DFT results

Calculations on Zr5C3As2 (R-3m) with r²SCAN yield a plasma frequency anisotropy ω_p,mid/ω_p,max along the principal axes of 1, a solar absorptance of a flat surface of 51 %, a visible light transmittance of a film 200 nm thick of 0.00 %, a plasmonic quality factor −ε_1/ε_2 at 555 nm of 0.00, a reflectivity at 555 nm of 46 % and a reflectance difference between polarizations at 555 nm of 10 points.